FeB-type thorium monosilicide
functional: r2SCAN
cell volume V: 195.2 Å³
number of atoms in the cell: 8

BeMnAlO₄ (Pnma)
functional: r2SCAN+U
volume of the conventional unit cell (Z = 4): 245.3 Å³
volume per atom: 8.760 Å³

VBeH (Cmcm)
functional: r2SCAN
unit cell volume: 91.08 Å³
number of formula units Z: 4
volume per atom: 7.590 Å³

HfSn₃O₈ (C2/m)
functional: PET-OMat-S+D3(BJ) (machine-learned potential)
volume of the unit cell: 299.1 Å³
number of atoms in the cell: 24

SnSi₉ (Imm2)
functional: HSE06
cell volume V: 426.3 Å³
number of formula units Z: 2
volume per atom: 21.32 Å³

Y₆IrO₁₂ (R3̄)
functional: r2SCAN
unit cell volume (hexagonal axes): 768.4 Å³
number of formula units Z: 3

AuCu₃ (Pmm2)
functional: r2SCAN
unit cell volume: 52.82 Å³
number of formula units Z: 1

CsYCdSe₃ (Cmcm)
functional: PET-OMat-S (machine-learned potential)
conventional cell volume (24 atoms): 791.0 Å³